At the r2SCAN meta-GGA level, the (011̄2) N2 Zr3 surface (#167) (remark: on (01−12), O next to Zr, H to N) shows an energy of H2O's fragments side by side in r2SCAN of -1.23 eV.

According to r2SCAN+SOC, electrons in Ba3ThSe7 (Imm2) (remark: The undoped crystal's own electrons and holes change the coefficient by 10 μV/K or more up to 10¹⁸ per cm³ at 900 K, and the second set's often at heavier doping and lower temperature too. Those values hang on the gap, and on giving electrons and holes the same relaxation time. r2SCAN usually makes a gap too narrow. HSE06 gives these bands a gap of 1.72 eV) has a Seebeck coefficient at 900 K (doping 1e+18 per cm³) of -623 μV/K, a Seebeck coefficient at 900 K (doping 1e+19 per cm³) of -438 μV/K, a Seebeck coefficient at 900 K (doping 1e+20 per cm³) of -241 μV/K and a Seebeck coefficient at 900 K (doping 1e+21 per cm³) of -49 μV/K.

According to r2SCAN meta-GGA, Be1 S4 Zn3 (#121) (temp. 600 K) has a cubic forces at classical thermal displacements percent of harmonic of 26, a four phonon percent of heat carrying phonons scattering of 18 and a tunnelling percent of conductivity of 2.

According to r2SCAN+U+rVV10, Br8 Fe2 Po1 (#12) has a hole mass (at 21° from [10−1]) of 1.2 m_e, a hole mass (along b) of 9.3 m_e and a hole mass (at 19° from [101]) of 12 m_e.

According to r2SCAN+rVV10, Ba2Pd6BiTe (C2/m) has a states at the Fermi level of 0.36 per eV per atom.

According to r2SCAN meta-GGA, Pd8Cu2Sb (C2/m) has a volume of 14.8 Å³ per atom.

According to HSE06+SOC, electrons in the conduction band of Ga1 P1 Pt5 (#123) has a highest power factor over relaxation time (300 K) of 0.26 ×10¹⁰ W/(m K² s), a highest power factor over relaxation time (600 K) of 1.0 ×10¹⁰ W/(m K² s) and a highest power factor over relaxation time (900 K) of 2.4 ×10¹⁰ W/(m K² s).

According to PBEsol+U, Ba1 Hf2 O6 Sr1 (#123) (remark: doubtful) has a hole mass (harmonic mean over directions) of 1.196 m_e.

At the r2SCAN+rVV10 level, Ga3 Na2 Sb3 (#62) shows an electron density of states mass of 0.29 m_e, an effective density of conduction states at 300 K of 3.9e+18 per cm³, a distance to the next conduction band of 0.00 eV, a hole mass of 0.31 m_e, a hole density of states mass of 0.34 m_e and an effective density of valence states at 300 K of 5e+18 per cm³.

At the r2SCAN meta-GGA level, Co1 Ga2 Li4 (#166) shows a net moment of 0.00 μB per atom.

According to r2SCAN meta-GGA, SrSiN2 (P21/c) (at 600 K) has a cubic forces at classical thermal displacements percent of harmonic of 18, a four phonon percent of heat carrying phonons scattering of 19 and a tunnelling percent of conductivity of 23.

According to r2SCAN meta-GGA, C1 Dy1 Ru2 Si1 (#63) has a colour CIELAB (L*) of 75, a colour CIELAB (a*) of -2, a colour CIELAB (b*) of 3 and a colour CIELAB (C*) of 3.

At the r2SCAN meta-GGA level, B6 O18 Sc1 Sr6 Y1 (#148) shows an energy above hull of 0.0 meV/atom, a cohesive energy of 6.54 eV/atom and a density of 4.19 g/cm³.

According to r2SCAN+rVV10 with HSE06 band edges, a cubic InSb(110)/orthorhombic GeAsSe(001) junction has a valence offset (film less substrate) of 1.33 eV and a conduction offset (film less substrate) of -0.86 eV.

At the r2SCAN meta-GGA level, In1 Sn3 Zr5 (#193) shows an interband ε2 (0.5 eV) of 55, an interband ε2 (0.75 eV) of 30, an interband ε2 (1 eV) of 25, an interband ε2 (1.25 eV) of 20, an interband ε2 (1.5 eV) of 22 and an interband ε2 (2 eV) of 20.

At the r2SCAN meta-GGA level, dolomite-type BaTi(BO₃)₂ shows an electron Frohlich coupling of 5.97, a hole Frohlich coupling of 5.24, a hole polaron binding of 364 meV and a mean longitudinal polar phonon of 69 meV.

At the r2SCAN meta-GGA level, CuPt-ordered InGaP₂ (#160) shows a mean on site force constant (In) of 164 N/m, a mean on site force constant (Ga) of 142 N/m and a mean on site force constant (P) of 180 N/m.

At the r2SCAN meta-GGA level, Ag3 Cd1 Na2 (#166) shows a volume of 21.5 Å³ per atom.

According to r2SCAN meta-GGA, B1 Ir1 Ni1 (#216) has a plasma frequency of 7.84 eV, a rms Fermi velocity of 6.57 ×10⁵ m/s and a resistivity times mean free path of 5.69 ×10⁻¹⁶ Ω m².

According to r2SCAN meta-GGA, stannite Cu2ZnSiS4 (I-42m) has a quadrupole coupling size (Zn) of 9.83 MHz, a highest NQR line (Zn) of 2.95 MHz, a field gradient Vzz (Si) of 0.12 ×10²¹ V/m², a field gradient's asymmetry (Si) of 0.00, a field gradient Vzz (S) of 9.75 ×10²¹ V/m² and a field gradient's asymmetry (S) of 0.47.

According to r2SCAN with HSE06 band edges, a nitrogen-on-oxygen substitution in okayamalite (Ca₂SiB₂O₇) (Wyckoff position 8f (0.08, 0.18, 0.81)) has a zero phonon line (electron capture at charge 0) of 5.13 eV, a relaxation energy (electron capture at charge 0) of 1.33 eV, a mean phonon energy (electron capture at charge 0) of 95 meV, a lower bound on the Huang Rhys factor (electron capture at charge 0) of 14.1, a classical barrier to nonradiative capture (electron capture at charge 0) of 2.70 eV and an emission peak if radiative (electron capture at charge 0) of 3.79 eV.

According to PBEsol+U, kagome-staircase Ni₃V₂O₈ has an electronic permittivity of 5.17, an ionic permittivity of 4.85, a refractive index of 2.27, a birefringence of 0.028, a reflectance below the gap of 0.151 and an electronic polarisability of 19.3 Å³ per formula unit.

According to r2SCAN+rVV10 shifted to the HSE06 gap, Na3OsCl8 (C222) has a calculated onset above band gap of 0.00 eV, an onset of direct absorption at 10 per μm of 1.47 eV, a direct absorption at 589 nm of 5.9 per μm and an efficiency of an ideal solar cell 0.5 μm thick by direct absorption of 23.8 %.

According to r2SCAN meta-GGA, B1 N1 Rh1 Y1 (#129) has an elastic constant (C11) of 272 GPa, an elastic constant (C12) of 143 GPa, an elastic constant (C13) of 164 GPa, an elastic constant (C33) of 353 GPa, an elastic constant (C44) of 98.7 GPa and an elastic constant (C66) of 128 GPa.

According to HSE06 hybrid DFT, Be3 Ca1 O4 (#190) has a calculated band gap of 5.48 eV.

According to r2SCAN meta-GGA, Ag1 Rh1 Sc3 (#63) has a net moment of 0.26 μB per atom.

According to r2SCAN+rVV10, Br3 Ca1 Tl1 (#63) has a nearest neighbours (Ca–Br) of 2.85 Å and a nearest neighbours (Tl–Br) of 3.26 Å.

According to r2SCAN+rVV10, Ce3 Se8 Tl3 V1 (#166) has a states at the Fermi level of 0.94 per eV per atom.

At the DFT (PBEsol) level, Pb2Sn2S3Se (R-3m) (-4.5% uniaxial strain along [0001], other dimensions held) shows a lowest optical phonon at the zone centre (negative if imaginary) of 47.43 cm⁻¹.

At the r2SCAN+rVV10 level, trigonal Mg₄Nb₂O₉(0001) deposited on orthorhombic Cs₂S(001) shows a work of separation of 1.23 J/m², a shortest distance across of 2.34 Å and an interface dipole of 0.70 eV.

At the r2SCAN+rVV10 level, C26H32N4O8Zn (P-1) shows a calculated least direct gap of 2.23 eV.

At the HSE06 hybrid DFT level, Li1 Sb3 Si2 (#44) shows a bulk modulus of 42 GPa.